Simulation summary

crystal  space group  method  result
HfSi  #194  GGA-PBE  unit-cell volume 80.77 Å³; number of formula units Z 2
In4SnTe4  #205  r2SCAN meta-GGA  volume of the unit cell (72 atoms) 2529 Å³
SbScSe2Te  #160  PBE+D3(BJ)  unit cell volume (hexagonal axes, Z = 3) 393.4 Å³
BGa2N4Sc  #160  r2SCAN meta-GGA  conventional cell volume (hexagonal axes, Z = 3) 259.9 Å³
NiPtS4  #12  r²SCAN+rVV10  unit-cell volume 207.4 Å³; number of atoms in the cell 12
MnRbSb  #129  PET-OMat-S (machine-learned potential)  volume of the conventional unit cell 200.4 Å³; number of formula units Z 2; volume per atom 33.40 Å³
tetradymite-type Hf2PTe2  R-3m  r2SCAN meta-GGA  volume of the conventional unit cell (hexagonal axes) 385.1 Å³; number of atoms in the cell 15
Cd3S2Se  #156  PW91  unit cell volume 163.8 Å³; number of formula units Z 1; volume per atom 27.30 Å³
Co2P2Y  #139  HSE06 hybrid DFT  conventional cell volume 136.5 Å³; number of atoms in the cell 10
Cu2Ga2SSe3  #139  r2SCAN meta-GGA  cell volume V 282.7 Å³; number of formula units Z 2
Rh3AgCu2Al2  Pmmm  r²SCAN+SOC  cell volume 107.0 Å³; number of atoms in the cell 8; volume per atom 13.37 Å³
Bi4SnTe7  #156  r²SCAN+rVV10  unit cell volume 414.6 Å³; number of atoms in the cell 12
Ba4Se3S5  P1  DFT-LDA  volume of the unit cell (12 atoms) 343.5 Å³; volume per atom 28.62 Å³
HLi4N  #88  RPBE  cell volume (Z = 4) 247.7 Å³
Ge2MnNiSr  #119  PET-OMat-S (machine-learned potential)  volume of the unit cell 178.8 Å³; number of atoms in the cell 10; volume per atom 17.88 Å³
Mg3PbSe4  #221  DFT-LDA  conventional cell volume 177.3 Å³; number of atoms in the cell 8